Simulation summary

crystal; space group; system; theory; thermopower of the undoped material at 600 K [μV/K]
Bi12Cs4Ga4SnZn6; I-43m; temperature: 600, bands: hse06; Boltzmann transport at a constant relaxation time (r²SCAN's bands fitted to HSE06's, with spin-orbit coupling); 22